{"formula": "NbO₈Ti₂V", "sg": "P2/m", "xc": "HSE06", "remark": "another spin order may be lower", "magnetic moment [μB per formula unit]": 2.00}
{"formula": "Pd4GeSi", "sg": "Pnma", "xc": "r2SCAN", "magnetic moment [μB per formula unit]": 0.00}
{"formula": "GaS₃Te₂Y₆", "sg": "C2/m", "xc": "r2SCAN+rVV10", "magnetic moment [μB per formula unit]": 0.00}
{"formula": "S₂SeZn₃", "sg": "R3m", "xc": "r2SCAN", "magnetic moment [μB per formula unit]": 0.00}